crystal & space group & theory & remark & result \\
\hline
AgIn$_4$AlSe$_8$ & P$\bar{4}$2m, #111 & PBEsol & - & unit cell volume 382.3 Å³; number of atoms in the cell 14 \\
La$_2$YAl$_3$O$_9$ & Cmmm, #65 & PBE & - & unit cell volume 325.2 Å³; number of formula units Z 2 \\
MnTe & P63/mmc & PBEsol & not the ground state; doubtful & unit cell volume (Z = 2) 80.48 Å³ \\
TaMoVCrC$_2$ & P4mm, #99 & PBEsol & - & unit cell volume (6 atoms) 67.48 Å³ \\